Simulation summary

DFT (r2SCAN) predicts that BaIr2B2 (#139) has a Drude plasma energy of 3.2 eV, an rms Fermi velocity √⟨v_F²⟩ of 0.57 ×10⁶ m/s, an ω_log of 24 meV, a λ-weighted rms phonon frequency √⟨ω²⟩ of 37 meV, a λ⟨ω²⟩ of 420 meV² and a λ-weighted median phonon energy of 23 meV. r2SCAN+rVV10 predicts that LuVO4(100) with an Ag2GeS3(100) overlayer has a work of separation (WoS) of 0.32 J m⁻², a shortest interfacial contact distance of 2.52 Å and an interface dipole (ID) of 0.25 eV.